Simulation summary

At the a photodiode's simulation (drift-diffusion, with HSE06's gap and AMSET on r2SCAN's bands) level, Cs₂Na₂B₁₀O₁₇ (C2/c, monoclinic) (remark: for evenly absorbed light, since the calculation absorbs none) shows a photodiode cut-off frequency of 0.08 GHz and a J_sat of 14.7 A/cm².

At the a photodiode's simulation (drift-diffusion, with HSE06's gap and carriers and r2SCAN+rVV10's spectrum) level, GaSb₃Se₆ (P2₁/m, monoclinic) shows a photodiode cut-off frequency of 2.48 GHz, a bandwidth-efficiency product of 1.63 GHz, a J_sat of 813.8 A/cm² and a QE at 980 nm of 66 %.